Ge4Se7F2 [C2]
functional: r2SCAN+rVV10
net spin moment: 0.0 μB/atom

CaGaBr3 [R-3c, no. 167]
functional: r²SCAN
net spin moment: 0.0 μB/atom

Sr2Pd3As3 [Immm]
functional: r²SCAN
net spin moment: 0.0 μB/atom

tungsten dioxide [Fm-3m, no. 225]
functional: r2SCAN+U
net spin moment: 0.7 μB/atom

Co2NiCu6 [P-3m1, no. 164]
functional: r²SCAN
remark: the magnetic order is undecided
net spin moment: 0.0 μB/atom

BiB2S4 [P4/nnc, no. 126]
functional: r²SCAN
net spin moment: 0.0 μB/atom

HfTa2VS8 [P2/m, no. 10]
functional: HSE03
net spin moment: 0.1 μB/atom

Fe3Co2NiSi2 [R3m]
functional: r²SCAN
net spin moment: 1.4 μB/atom